Computed values

1. Dy12Ge5S28 (space group P1, no. 1): r2SCAN+rVV10 (remark: 4f moments left out) net magnetic moment 0.00 μB/formula unit
2. MnCu2Ga (space group P4/mmm, no. 123): mTASK net magnetic moment 0.01 μB/formula unit
3. Sc2V2O7 (space group C2/m, no. 12): LDA net magnetic moment 2.00 μB/formula unit
4. FeNi3 (space group Pmmm, no. 47): PBEsol net magnetic moment 4.46 μB/formula unit
5. Mg6VO8 (space group I4/mmm, no. 139): r2SCAN+U net magnetic moment 0.00 μB/formula unit
6. Sr8RhAg2 (space group C2/m, no. 12): r2SCAN+rVV10 net magnetic moment 0.8 μB/formula unit
7. Pb2WO5 (space group C2/m): r²SCAN net magnetic moment 0.00 μB/formula unit
8. LuFe2O4 (space group R-3m, no. 166): PBEsol (remark: in its own antiferromagnetic order) net magnetic moment 0.00 μB/formula unit
9. CdZnGe2As4 (space group I-4, no. 82): HSE06 net magnetic moment 0.00 μB/formula unit
10. MnFeCo2 (space group P4/mmm, no. 123): r²SCAN net magnetic moment 9.07 μB/formula unit
11. MoNiP (space group Pnma, no. 62): r²SCAN net magnetic moment 0.00 μB/formula unit
12. TlAg4Se3 (space group P4/mmm): r2SCAN+rVV10 net magnetic moment 0.00 μB/formula unit